First-principles data

r2SCAN predicts that tetragonal ZnCoMgLa₂ [P4/mmm] has a Re(ε) at 633 nm of -6.3 and an imaginary permittivity ε″ at 633 nm of 14. r²SCAN shifted to the HSE06 gap gives triclinic SrCuS₂O₈ [P1̄] a refractive index at 589 nm for light polarized at 52° to b of 1.64, a n(589 nm) at 32° from c of 1.71 and a refractive index at 589 nm in a direction 10° from the a axis of 1.73. r²SCAN+U+rVV10 gives triclinic CrSO₄·5H₂O [P1̄] a hull distance of 45 meV per atom and a ρ of 2.19 g/cm^3. PBEsol predicts that the (100) surface of SrSnS2 [Pmn21] (4.1 Å film) has an E_vac − E_VBM of 4.5 eV. r²SCAN+rVV10 predicts that C4H12CuN10O2 [P21/c] has a CBM effective mass of 35.00 m0. r2SCAN predicts that hexagonal NiZrC [P6̄2m] has a density of states at the Fermi level of 0.19 per eV per atom. AM05 predicts that an Al(Ni) center in rhombohedral NiCoHfSi₃ [R3m] (1 of 4 replaced) has a density of states N(E) averaged over approximately E_F ± 0.4 eV of 0.437 states/eV per atom. r²SCAN+rVV10 predicts that P63/mmc WB2(0001) on 4H SiC(10-10), fit 3 (remark: this method failed a lab check: work of separation) has a separation work of 4.27 J m⁻². r2SCAN predicts that hexagonal SnAlLa [P6̄m2] has a min. optical phonon freq. at Γ (imag. as negative) of -60.54 1/cm. r²SCAN+U+rVV10 gives monoclinic CrYCsCl₆ [C2] a saturation magnetisation μ_0M_s of 0.16 T. r²SCAN+rVV10 gives orthorhombic Cs₃Ge₂I₄Cl₃ [Imm2] a barycentre of the filled part of the I 5p band referenced to the valence band edge E_v of -2.29 eV, a Cl 3p orbital occupancy per atom of 5.5 and a barycentre of the filled part of the Cl 3p band referenced to the valence band edge E_v of -3.26 eV. r²SCAN+rVV10 predicts that Sn2Ge4Te7 [R-3m] has a ρλ figure of merit along the worst transport axis of 80.6 ×10⁻¹⁶ Ω m².